Calculated properties

When Ni2SiGe (P21) is calculated with rSCAN (remark: doubtful: it includes the strain energy of another functional's geometry), the mixing energy relative to NiSi and NiGe in the P213 structure is 23.16 meV per atom.